Calculated properties

Formula; Symmetry; Case; Method; Remark; Acceptor transition level relative to the valence band maximum [eV]; Deepest defect level measured from the nearest band edge [eV]
ordered BeTe0.75Se0.25; P-4m2; substitutional Cu impurity at the Be site (CuBe); r²SCAN, against HSE06's band edges; -; 0.92; 0.92
zinc hafnium nitride (ZnHfN2); P3m1; O in an interstitial position (O_i); r²SCAN, against HSE06's band edges; -; 1.45; 1.45
CdBeTe2; Pna21; Sb on Te's site; r²SCAN+rVV10, against HSE06's band edges; -; 0.67; 0.67
ordered CdSn0.5Si0.5As2; I-4; substitutional Li impurity at the Cd site (LiCd); a hydrogen-like model (on r²SCAN+rVV10's band mass); a hydrogen-like estimate; 0.02; 0.02
ordered Sn0.25Ge0.5Si0.25; I-42d; substitutional Ga impurity at the Ge site (GaGe); a hydrogen-like model (on r²SCAN's band mass); a hydrogen-like estimate; 0.01; 0.01
β-gallium sesquiselenide; Cc; substitutional C impurity at the Se site (CSe); r²SCAN, against HSE06's band edges; -; 0.72; 0.72
ordered CsSnI0.5Cl2.5; Amm2; substitutional Se impurity at the Cl site (SeCl); a hydrogen-like model (on r²SCAN+rVV10's band mass); a hydrogen-like estimate; 0.00; 0.00
pyrite-type GeN2; -; substitutional Pd impurity at the Ge site (PdGe); r²SCAN, against HSE06's band edges; -; 2.42; 1.44